DFT results

Zr5Pb3 on GaN(0001) was studied in r²SCAN, where its interfacial energy per unit area (γ_int) equals 0.22 J/m^2.
Within r²SCAN, AlGaZn2 (P4/mmm, No. 123) is found to have a magnitude of C_Q(Ga) of 8.71 MHz, a highest nuclear quadrupole resonance frequency of gallium of 4.35 MHz and an EFG tensor eigenvalue V_zz for Al of 0.02 ×10²¹ V/m².
Zn2FePd3 (P4/mmm, No. 123) (on the lattice of Pd3FeCu2) was studied in HSE06, where its total magnetic moment per atom equals 0.62 μB per atom.
AlGa4Mg (P-6m2, No. 187) was studied in r²SCAN, where its DOS at the Fermi level equals 0.31 per eV per atom.
Cu2KIBrCl (P21/m, No. 11) was studied in r²SCAN+SOC, where its spin-orbit-induced spin splitting in the valence band equals 0.00 meV, its k-linear spin-splitting coefficient of the valence band equals 0.00 eV Å, its CB spin splitting equals 0.00 meV and its spin-splitting strength α in the conduction band equals 0.00 eV Å.
Within r²SCAN, SnIn3Ba3 (C2/m, No. 12) is found to have a ρλ product along the least favorable axis of 145 ×10⁻¹⁶ Ω m².
Within r²SCAN+rVV10, BiLa2O2 (Cmce, No. 64) is found to have a V/N of 23.5 Å³/atom.
N substituting for O in Bi2Se3O10 (C2/c, No. 15) (site 8f at 0.21 0.4 0.02) was studied in r²SCAN with HSE06 band edges, where its N_unpaired (q = +3) equals 0.00, its N_unpaired (q = +2) equals 1, its N_unpaired (q = +1) equals 0.00 and its N_unpaired (q = -1) equals 0.00.
CrH2P3O10·2H2O (P2/c, No. 13) was studied in r²SCAN+U+rVV10, where its total magnetic moment per atom equals 0.14 μB per atom.
Within r²SCAN+U, Ti4SrO8 (P-1, No. 2) is found to have a modulus of elasticity in shear of 46.8 GPa, a modulus of elasticity of 119 GPa, a Poisson's ratio of 0.27, a density of 3.63 g/cm^3, a bulk modulus (K) of 77.4 GPa and an A^U of 3.4.
Ga2InZn (P4/mmm, No. 123) was studied in r²SCAN, where its modulus of elasticity in shear equals 5.3 GPa, its modulus of elasticity equals 15.4 GPa, its Poisson's ratio equals 0.45, its density equals 6.92 g/cm^3, its bulk modulus (K) equals 53.7 GPa and its A^U equals 0.58.
Ga7BN8 (Cm, No. 8) was studied in r²SCAN, where its modulus of elasticity in shear equals 123 GPa, its modulus of elasticity equals 309 GPa, its Poisson's ratio equals 0.25, its density equals 5.98 g/cm^3, its bulk modulus (K) equals 209 GPa and its A^U equals 0.15.
a film of tetragonal NbAs(103) on hexagonal NiSb(10-10) was studied in r²SCAN+rVV10, where its work of separation W_sep equals 1.12 J/m^2, its shortest nearest-neighbor distance across the interface equals 2.58 Å and its Φ(NbAs) − Φ(NiSb) equals 0.17 eV.
Within r²SCAN, Cu2Pd2Ba3 (C2/m, No. 12) is found to have a V/N of 28.3 Å³/atom.
Within r²SCAN+rVV10, a film of tetragonal NbP(001) on tetragonal ZrSiS(001) is found to have a shortest nearest-neighbor distance across the interface of 2.41 Å.
C4H10N4Na2O7 (P-1, No. 2) was studied in r²SCAN+SOC, where its r2SCAN band gap with spin-orbit coupling equals 3.26 eV.
CaCrTiP3O12 (R3c, No. 161) was studied in r²SCAN+U (remark: without LO-TO splitting), where its top zone-centre optical mode equals 1240 cm^-1.
SrSiN2 (P21/c) (at 300 K) was studied in r²SCAN, where its heat-carrier mean free path (median) equals 5.3 nm, its median group velocity v_g of the heat carriers equals 2.8 km s⁻¹ and its median relaxation time τ of the heat carriers equals 3.0 ps.
Within r²SCAN, AlGaZnS4 (I-4, No. 82) is found to have a static k value of 8.0.
Within r²SCAN, Ac2PdHg (Fm-3m) is found to have a modulus of elasticity in shear of 16 GPa and a modulus of elasticity of 43 GPa.
PdCs2H6 (Fm-3m, No. 225) was studied in HSE06+BSE, where its lowest dipole-allowed exciton energy equals 3.727 eV and its refractive index at 589 nm including excitonic effects equals 1.953.
A (001)-oriented surface of aluminum vanadate (AlVO4) (C2/m, No. 12) (2 O termination above Al, from the bulk band edges) was studied in HSE06, where its surface electron affinity (EA) equals 4.44 eV.
Within r²SCAN, Sc3N2 (P-3m1, No. 164) is found to have a modulus of elasticity in shear of 78.7 GPa, a modulus of elasticity of 197 GPa, a Poisson's ratio of 0.25, a density of 3.82 g/cm^3, a bulk modulus (K) of 129 GPa and an A^U of 1.3.
A (101)-oriented surface of PtPdIrRu (P4mm, No. 99) (Ru termination above Pt and, on the other side, Ir termination above Pd) was studied in r²SCAN, where its mean specific surface energy equals 2.47 J/m^2 and its average isotropic surface stress (positive = tensile) equals 3.4 N/m.